Computed values

Crystal & Symmetry & Functional & Imaginary part of the interband dielectric function at 0.5 eV & Imaginary part of the interband dielectric function at 0.75 eV & Imaginary part of the interband dielectric function at 1 eV & Imaginary part of the interband dielectric function at 1.25 eV & Imaginary part of the interband dielectric function at 1.5 eV & Imaginary part of the interband dielectric function at 2 eV \\
\hline
Zn$_{2}$Ag$_{5}$Sr$_{2}$ & P4/mmm & DFT (r2SCAN) & 100 & 60 & 28 & 18 & 19 & 10 \\